Simulation summary

r2SCANh run on Nb8SiO22 in C2 finished: calculated least direct gap = 3.91 eV, calculated band gap with spin-orbit coupling = 3.62 eV, density = 4.55 g/cm³, energy above competing phases = 3 meV/atom
r2SCAN+rVV10 run on KAg2Br3 in Pmmn finished: calculated least direct gap = 2.54 eV
HSE06 run on Na3 Sb1 Se3 in P213 finished: calculated least direct gap = 2.79 eV, calculated band gap with spin-orbit coupling = 2.61 eV, calculated least direct gap with spin-orbit coupling = 2.67 eV
HSE06 run on Fe1 Te2 V1 in Pmna finished: calculated least direct gap = 0.30 eV
HSE06+D3 run on silicon monotelluride (SiTe) in Pnma finished: calculated least direct gap = 0.36 eV, calculated band gap with spin-orbit coupling = 0.24 eV, density = 5.15 g/cm³, energy above competing phases = 225 meV/atom [expt.: SiTe (amorphous): optical gap = 1.24 eV (mobility edge to mobility edge transition, pump-probe reflectivity)]
r2SCAN+rVV10 run on K2 Pa1 Se3 in C2/m finished: calculated least direct gap = 0.93 eV, calculated band gap with spin-orbit coupling = 0.72 eV
HSE06 run on SrGeF4 in P4/nmm finished: calculated least direct gap = 5.32 eV, calculated band gap with spin-orbit coupling = 5.31 eV
HSE06 run on Ca1 Cl6 Na1 V1 in P-31c finished: calculated least direct gap = 3.08 eV
r2SCANh run on chalcopyrite copper aluminum disulfide, using the r²SCAN-relaxed structure finished: calculated least direct gap = 3.00 eV [expt.: band gap = 3.49 eV (chalcopyrite, 300 K, direct, electroreflectance)]
HSE06 run on K3 O6 Sb1 Sr2 in C2/m finished: calculated least direct gap = 4.01 eV, calculated band gap with spin-orbit coupling = 4.01 eV, calculated least direct gap with spin-orbit coupling = 4.01 eV
HSE06 run on CHCuN7 in P212121 finished: calculated least direct gap = 3.28 eV